We ran DFT (r2SCAN) on Mn6ZnGeN2 (P4/mmm) (remark: doubtful) and found that its unit cell volume is 125.1 Å³ and its number of atoms in the cell is 10.